Simulation summary

According to r²SCAN, GaInAsBi [P3m1] (on the lattice of GaInAsSb) (remark: without LO-TO splitting) has a maximum zone-center phonon frequency (no LO-TO splitting) of 260 1/cm.
At the PBEsol level, AgCoSn₄ [P4/mmm, tetragonal] (remark: without LO-TO splitting) shows a maximum zone-center phonon frequency (no LO-TO splitting) of 174 1/cm.
At the r²SCAN+rVV10 level, zinc-blende MgSe (remark: without LO-TO splitting) shows a maximum zone-center phonon frequency (no LO-TO splitting) of 277 1/cm.
According to r²SCAN, epsilon-Ag₂O₁₁V₄ [C2/m, monoclinic] (remark: without LO-TO splitting) has a maximum zone-center phonon frequency (no LO-TO splitting) of 1015 1/cm.